Computed values

## trigonal PdPtIn₂ (P-3m1)
r²SCAN results
unit cell volume (Z = 1): 81.24 Å³
volume per atom: 20.31 Å³

## trigonal TiSnS₃Se (P3m1)
PBE+D3(BJ) results
cell volume (6 atoms): 127.9 Å³

## rhombohedral SnGe₄Te₅ (R3m)
HSE06+D3 results
volume of the unit cell (hexagonal axes): 849.6 Å³
number of formula units Z: 3
volume per atom: 28.32 Å³

## rhombohedral CaCoF₆ (R-3)
r2SCAN+U results
volume of the unit cell (hexagonal axes): 314.4 Å³
number of atoms in the cell: 24

## Heusler TiRu₂Sn
SevenNet-l3i5 (machine-learned potential) results
conventional cell volume: 250.4 Å³
number of formula units Z: 4
volume per atom: 15.65 Å³

## kappa-carbide Fe₃AlC
MACE-MPA-0 (machine-learned potential) results
cell volume: 52.55 Å³
number of formula units Z: 1

## rhombohedral CsCaN₃O₆ (R3)
r2SCAN0+SOC results
unit-cell volume (hexagonal axes, Z = 3): 503.6 Å³

## monoclinic MgHgZnTe₃ (Cm)
r²SCAN results
volume of the unit cell (12 atoms): 389.6 Å³

## Sc2MnAlC (C2/m)
GGA-PBEsol results
conventional cell volume (Z = 2): 149.0 Å³

## β-AuCd
r²SCAN results
unit cell volume (2 atoms): 37.86 Å³

## hexagonal WN (P6₃mc)
PET-OMat-S (machine-learned potential) results
cell volume: 47.79 Å³
number of atoms in the cell: 4
volume per atom: 11.95 Å³

## monoclinic MnFeB₈ (C2/m)
GGA-PBE results
cell volume (Z = 2): 147.0 Å³
volume per atom: 7.348 Å³

## Zr4V4SiGe3 (I4mm)
r2SCAN+SOC results
unit cell volume: 401.1 Å³
number of formula units Z: 2

## orthorhombic Ca₂CoO₃ (Immm)
r2SCAN+rVV10 results
volume of the conventional unit cell (Z = 2): 145.0 Å³
volume per atom: 12.08 Å³

## monoclinic Y₂TaNbO₈ (C2)
MACE-MPA-0 (machine-learned potential) results
volume of the conventional unit cell: 306.1 Å³
number of formula units Z: 2
volume per atom: 12.75 Å³

## tetragonal MgZn₂S₃ (I-4m2)
SevenNet-0+D3(BJ) (machine-learned potential) results
volume of the unit cell (Z = 2): 244.9 Å³

## Na2(ClO4)Cl (P4/nmm)
r²SCAN results
unit cell volume: 256.6 Å³
number of atoms in the cell: 16

## CuPt-ordered GaAlAs2 (R3m)
r²SCAN results
unit cell volume (hexagonal axes, 12 atoms): 273.8 Å³
volume per atom: 22.82 Å³

## monoclinic Zr₂P₄O₁₁F₆ (P2₁/m)
r2SCAN+rVV10 results
conventional cell volume: 621.0 Å³
number of atoms in the cell: 46

## TaMoN2 (P3m1)
GGA-PBEsol results
cell volume V: 163.1 Å³
number of formula units Z: 4

## orthorhombic Er₂Pt (Pnma)
r²SCAN results
unit-cell volume: 286.8 Å³
number of formula units Z: 4

## B1 RbF
GGA-PBEsol results
unit-cell volume: 176.0 Å³
number of atoms in the cell: 8

## monoclinic SrMnOF₄ (P2₁/m)
r2SCAN+U results
cell volume: 170.9 Å³
number of formula units Z: 2

## triclinic Ba₁₃Nb₁₄O₄₂ (P-1)
HSE results
volume of the unit cell: 942.5 Å³
number of formula units Z: 1
volume per atom: 13.66 Å³

## tetragonal HfRh₅Zn₂ (I4/mmm)
r²SCAN results
volume of the unit cell (Z = 2): 227.2 Å³

## monoclinic CsLa₈Zn₄Si₃AsO₉ (P2₁/m)
r²SCAN results
cell volume V (Z = 2): 1030 Å³

## orthorhombic TiW₂ (Fmmm)
SevenNet-l3i5 (machine-learned potential) results
unit-cell volume (12 atoms): 193.7 Å³

## LaMg2Cu9 (P63/mmc)
r²SCAN results
volume of the unit cell: 353.5 Å³
number of formula units Z: 2

## monoclinic LiCu₂TaSeS₃ (Cm)
WC results
unit cell volume: 371.7 Å³
number of formula units Z: 2

## trigonal Mo₂TaC₂N (P-3m1)
r²SCAN results
unit-cell volume (6 atoms): 63.36 Å³
volume per atom: 10.56 Å³

## Hf4CN2 (C2/m)
r²SCAN results
unit cell volume (14 atoms): 189.8 Å³

## tetragonal PdAg₈ (I4/mmm)
PET-MAD-S 1.6 (machine-learned potential) results
cell volume V: 309.3 Å³
number of formula units Z: 2